DFT results

RhIr2V in P4/mmm / PET-OMAD-S (machine-learned potential) / conventional cell volume (Z = 1) 54.03 Å³
Zr2Te3 in P21/m / r²SCAN+rVV10 / cell volume V (Z = 2) 286.1 Å³
In2S3 in Cm / PET-MAD-S 1.6+D3(BJ) (machine-learned potential) / conventional cell volume 226.9 Å³ / number of atoms in the cell 10
Al3TaHfC4 in P-6m2 / GGA-PBEsol / unit cell volume 203.5 Å³ / number of formula units Z 2
VCu2RbS4 in Ama2 / r²SCAN / cell volume V (32 atoms) 734.1 Å³
Zn2Y2O5 in R-3m / r²SCAN / cell volume V (hexagonal axes) 371.8 Å³ / number of formula units Z 3
AuCuGa2Te2Se2 in C2 / HSE / volume of the conventional unit cell 414.7 Å³ / number of atoms in the cell 16
ZrNa2Rb2Te4 in C222 / r²SCAN+rVV10 / unit cell volume 736.2 Å³ / number of formula units Z 2
ordered KSn0.5Ge0.5Sb in R3m / r²SCAN+rVV10 / unit cell volume (hexagonal axes) 609.1 Å³ / number of atoms in the cell 18
Cr2MnSe4 in P-1 / PET-OMat-S (machine-learned potential) (remark: doubtful) / unit cell volume 143.1 Å³ / number of formula units Z 1
CdK2GeSe3S in P2 / PET-OMat-S (machine-learned potential) / volume of the conventional unit cell (Z = 2) 453.3 Å³ / volume per atom 28.33 Å³
SnZnCu2Se2S2 in Cmm2 / rev-vdW-DF2 / unit cell volume (Z = 2) 348.0 Å³
ZrCs2Se3 in Cmcm / GGA-PBEsol / unit cell volume (Z = 4) 868.8 Å³ / volume per atom 36.20 Å³
CuLiS2 in Pnnm / GGA-PBEsol / unit cell volume (8 atoms) 127.9 Å³
ordered ZnTe0.5S0.5 in P-4m2 / revPBE+D3(BJ) / unit-cell volume 92.43 Å³ / number of atoms in the cell 4
In2B2N2SbAs in Cm / HSE / cell volume V 254.7 Å³ / number of atoms in the cell 16
GaAuTi2 in I4/mmm / r²SCAN / unit cell volume 130.2 Å³ / number of atoms in the cell 8
ordered Mg0.25Hg0.25Cd0.5Te in Cm / PET-OMat-S (machine-learned potential) / unit cell volume (16 atoms) 576.2 Å³ / volume per atom 36.01 Å³
MnIr3N in Pm-3m / GGA-PBE (remark: not the ground state) / volume of the conventional unit cell 67.87 Å³ / number of atoms in the cell 5 / volume per atom 13.57 Å³
Mn2Y3Si3 in Cmcm / GGA-PBE / unit cell volume 616.6 Å³ / number of formula units Z 4
RhCoHf2As2 in R3m / r²SCAN / conventional cell volume (hexagonal axes, 18 atoms) 310.1 Å³ / volume per atom 17.23 Å³
Na2PbHgTe4 in I-42m / r²SCAN / volume of the unit cell (Z = 2) 508.2 Å³
BaHF3 in P21/m / r²SCAN+rVV10 / cell volume V 137.0 Å³ / number of formula units Z 2 / volume per atom 13.70 Å³
ZrLu2CaTe6 in Fdd2 / r²SCAN+rVV10 / volume of the conventional unit cell 2606 Å³ / number of formula units Z 8
Rb2KCrF6 in Fm-3m / PET-OMat-S (machine-learned potential) / volume of the conventional unit cell (40 atoms) 728.9 Å³
Pt3Rb2S4 in Fmmm / PET-OMat-S (machine-learned potential) / unit cell volume (36 atoms) 955.9 Å³
Hf2Pd2InSb in I-42d / r²SCAN / unit cell volume (24 atoms) 506.6 Å³
laurionite-type PbOHI / r²SCAN / unit-cell volume 353.8 Å³ / number of formula units Z 4
HgMg2S2Te in P3m1 / PET-OMat-S (machine-learned potential) / cell volume V 164.7 Å³ / number of formula units Z 1
Ta3SeI4Br3 in P3m1 / r²SCAN+rVV10 / unit cell volume (11 atoms) 317.5 Å³
Cd2Hg2ZnSe4S in Cm / HSE / unit-cell volume 543.5 Å³ / number of formula units Z 2
ScIrO4 in P21/c / r²SCANh / unit cell volume (Z = 4) 266.4 Å³